Computed values

MnP-type molybdenum monoarsenide was studied in r2SCAN with the coupling to phonons, where its Sommerfeld coefficient γ (r2SCAN, SOC-corrected where applicable) equals 3.72 mJ/(mol K²).